First-principles data

| compound | space group | theory | result |
|---|---|---|---|
| 3R-molybdenum diselenide | - | HSE06 + spin-orbit coupling | undoped Seebeck coefficient α at 900 K (scattering rate ∝ DOS) 493 uV/K |
| In4Rh5Mg | P4/mmm | r2SCAN | ε″ (interband, 3 eV) 10; ε″ (interband, 5 eV) 10 |